We ran GGA-PBEsol on SrCa$_{2}$Ir [Cmcm] and found that its conventional cell volume (Z = 4) is 475.8 Å³ and its volume per atom is 29.74 Å³.
When Na$_{17}$Al$_{5}$O$_{16}$ [Cm] is calculated with r²SCAN, the conventional cell volume is 1007 Å³ and the number of formula units Z is 2.
We ran revTPSS on Ba(IO$_{3}$)$_{2}$·H$_{2}$O [C2/c] and found that its conventional cell volume is 725.3 Å³, its number of atoms in the cell is 48 and its volume per atom is 15.11 Å³.
When Sc2Pd2HgAu [Amm2] is calculated with GGA-PBEsol, the conventional cell volume (Z = 2) is 210.0 Å³.
When Na2PbTeO6 [Pnn2] is calculated with r²SCAN, the conventional cell volume (Z = 2) is 263.2 Å³.
When PbAsO3Cl [P-3] is calculated with HSE06+D3, the conventional cell volume is 200.5 Å³ and the number of formula units Z is 2.
We ran PET-OMAD-S+D3(BJ) (machine-learned potential) on Be$_{2}$SeS [Imma] and found that its conventional cell volume is 252.8 Å³ and its number of formula units Z is 4.
When Li2ZnGeO4 [Pmn21] is calculated with r²SCAN, the conventional cell volume (Z = 2) is 171.0 Å³.
We ran MACE-MPA-0 (machine-learned potential) on Zr$_{4}$PbC$_{2}$Se [P$\bar{6}$m2] and found that its conventional cell volume (8 atoms) is 140.9 Å³.
We ran r²SCAN on Al$_{4}$As$_{2}$O$_{9}$ [Pbam] and found that its conventional cell volume (30 atoms) is 337.8 Å³.
When zinc germanium nitride [P3m1] is calculated with GGA-PBEsol, the conventional cell volume (Z = 1) is 46.19 Å³ and the volume per atom is 11.55 Å³.
When CaMn2O8 [P-3m1] is calculated with PET-OMat-S+D3(BJ) (machine-learned potential), the conventional cell volume is 163.4 Å³ and the number of formula units Z is 1.
When YAlN$_{2}$ [P3m1] is calculated with PET-OMat-S+D3(BJ) (machine-learned potential), the conventional cell volume (Z = 3) is 168.2 Å³ and the volume per atom is 14.02 Å³.
We ran SevenNet-0 (machine-learned potential) on GeSi$_{7}$ [R3m] and found that its conventional cell volume (hexagonal axes, 24 atoms) is 498.2 Å³ and its volume per atom is 20.76 Å³.
We ran r2SCAN+rVV10 on MnCrVS$_{3}$ [P6$_{3}$22] and found that its conventional cell volume (Z = 2) is 192.8 Å³ and its volume per atom is 16.07 Å³.
We ran PET-MAD-S 1.6 (machine-learned potential) on Na2LiTl2Br5 [C2/m] and found that its conventional cell volume is 596.8 Å³ and its number of formula units Z is 2.
When rhombohedral Bi2Se3 [R-3m] is calculated with rev-vdW-DF2, the conventional cell volume (hexagonal axes) is 436.5 Å³ and the number of formula units Z is 3.
We ran r²SCAN on Pd$_{5}$PtCu$_{2}$ [I4/mmm] and found that its conventional cell volume is 225.9 Å³ and its number of atoms in the cell is 16.
When WIrPt [Pnma] is calculated with r²SCAN, the conventional cell volume is 179.2 Å³ and the number of formula units Z is 4.
We ran CHGNet 0.3.0 (machine-learned potential) on trippkeite (copper(II) metaarsenite) and found that its conventional cell volume (Z = 4) is 453.3 Å³ and its volume per atom is 16.19 Å³.
When Lu$_{7}$Zr$_{3}$Sb$_{7}$ [P4/nmm] is calculated with r2SCAN+rVV10, the conventional cell volume (Z = 2) is 879.2 Å³.
We ran DFT-LDA on Hf$_{3}$Te$_{2}$ [I4/mmm] and found that its conventional cell volume (10 atoms) is 232.3 Å³.
We ran r²SCAN on Cr$_{4}$GeS$_{8}$ [F$\bar{4}$3m] and found that its conventional cell volume (52 atoms) is 961.0 Å³ and its volume per atom is 18.48 Å³.
When Mg$_{5}$TiO$_{4}$(BO$_{3}$)$_{2}$ [Pmc2$_{1}$] is calculated with r²SCAN, the conventional cell volume (36 atoms) is 344.9 Å³.
We ran GGA-PBEsol on WSiC$_{2}$ [P3m1] and found that its conventional cell volume (8 atoms) is 91.17 Å³ and its volume per atom is 11.40 Å³.
When Ti$_{3}$VN$_{4}$ [Pm$\bar{3}$m] is calculated with GGA-PBEsol, the conventional cell volume (Z = 1) is 72.84 Å³.
We ran r²SCAN on Hf$_{15}$N$_{16}$ [Im$\bar{3}$m] and found that its conventional cell volume is 734.7 Å³ and its number of atoms in the cell is 62.
When AgAlTeS [Cc] is calculated with r2SCAN+rVV10, the conventional cell volume is 403.7 Å³ and the number of formula units Z is 4.
When Hf$_{4}$PdAl [I422] is calculated with PET-OMat-S (machine-learned potential), the conventional cell volume (12 atoms) is 240.1 Å³ and the volume per atom is 20.01 Å³.
When Hf$_{5}$CN$_{4}$ [R$\bar{3}$m] is calculated with GGA-PBEsol, the conventional cell volume (hexagonal axes, Z = 3) is 345.2 Å³ and the volume per atom is 11.51 Å³.
When ZrPt$_{2}$In [Pm$\bar{3}$m] is calculated with PET-OMAD-S (machine-learned potential), the conventional cell volume is 290.2 Å³ and the number of formula units Z is 4.
We ran r²SCAN on CaBe$_{2}$N$_{2}$ [I4/mcm] and found that its conventional cell volume is 209.6 Å³ and its number of atoms in the cell is 20.